Calculated properties

## Ca2Mg3Au9 (#21)
r2SCAN results
energy above hull: 0.0 meV/atom
cohesive energy: 3.49 eV/atom
states at Fermi level: 0.25 per eV per atom
unenhanced Sommerfeld coefficient: 8.1 mJ/(mol K²)
density: 11.74 g/cm³
formation energy with spin-orbit coupling: -0.633 eV/atom